Computed values

When a (11$\bar{2}$0) slab of Cu1 Si1 Sr2 [R3m, No. 160] (4.2 Å slab) is calculated with PET-OMAD-S (machine-learned potential), the surface energy γ is 0.7 J/m².
We ran r2SCAN meta-GGA on Cu1 In3 Pd2 Sc3 [P$\bar{6}$2m, No. 189] and found that its ħω_p is 3.40 eV, its Fermi velocity v$_F$ (rms) is 4.17 ×10⁵ m/s, its bulk resistivity × electron mean free path is 20.4 ×10⁻¹⁶ Ω m², its ħω_p,min is 2.28 eV, its maximum Drude plasma frequency is 4.93 eV and its ρ$_{0λ}$ along the best axis is 11.1 ×10⁻¹⁶ Ω m².
We ran N12 on S at the P position (S$_{P}$) (site 2 of 5) in Al5 In1 P5 Sb1 [Cm, No. 8] (site fraction 1/15) and found that its theoretical widest band gap in the vicinity of the Fermi level is 0.968 eV and its theoretical E$_{LUMO}$ − E$_{HOMO}$ is 0.000 eV.
We ran HSE06 with spin–orbit coupling on holes in La2SiO5 [C2/c] and found that its maximum power factor divided by relaxation time at 300 K is 8.6 ×10¹⁰ W/(m K² s), its maximum power factor divided by relaxation time at 600 K is 11 ×10¹⁰ W/(m K² s) and its maximum power factor divided by relaxation time at 900 K is 10 ×10¹⁰ W/(m K² s).
We ran DFT (PBEsol) on Ga2 S1 Se1 Te2 Zn1 [P1, No. 1] and found that its lowest optical phonon frequency at Γ (imaginary shown as negative) is 63.59 cm-1.
When P4 Ta5 [I4/m, No. 87] is calculated with r2SCAN meta-GGA, the Ta 5d PDOS per atom integrated over occupied states is 4.1, the mean energy of the filled tantalum 5d states measured from the Fermi level is -2.79 eV, the P 3p PDOS per atom integrated over occupied states is 3.6 and the mean energy of the filled phosphorus 3p states measured from the Fermi level is -3.85 eV.
When melt-quenched amorphous Ta$_{22.5}$Al$_{5.7}$Ba$_{3.5}$O$_{68.3}$ is calculated with r²SCAN+rVV10 (remark: a learned potential made the glass), the density ρ is 6.81 g cm⁻³.
When Cs1 Sc1 Se1 Te2 Zn1 [Cmcm, No. 63] is calculated with r²SCAN with spin–orbit coupling, the r²SCAN bandgap including SOC is 1.15 eV.
When Ga6 La4 O15 [Ima2, No. 46] is calculated with r2SCAN meta-GGA, the powder d$_{eff}$ is 0.32 pm/V, the largest nonlinear optical coefficient d with fundamental and second harmonic polarised in the same direction is 0.62 pm/V and the Miller's delta is 0.014 pm/V.
When BaYAgTe2Se [Cmcm] (at 600 K) is calculated with r²SCAN+rVV10, the median MFP of heat-carrying phonons is 14 nm, the median heat-carrier speed is 1.8 km s⁻¹ and the median relaxation time of heat-carrying phonons is 7.5 ps.
We ran Boltzmann equation in r²SCAN on Ba1 Bi1 Na1 [P$\bar{6}$2m, No. 189] and found that its wave-like tunneling fraction of the lattice thermal conductivity at 300 K calculated with r2SCAN is 3.84 %, its κ$_{ph}$ anisotropy ratio (max/min, 300 K, r2SCAN-BTE) is 1.39, its worst-direction phonon thermal conductivity k$_{ph}$ at 300 K (Boltzmann transport, r2SCAN) is 1.56 W/mK, its mean relative phonon linewidth at 300 K (r2SCAN) is 1.6 % and its directionally averaged lattice thermal conductivity κ$_L$ at 300 K from the r2SCAN phonon BTE is 1.76 W/mK.
When F6 Mg1 Zn2 [P$\bar{3}$1m, No. 162] is calculated with r2SCAN meta-GGA, the mean atomic volume is 11 Å³/atom.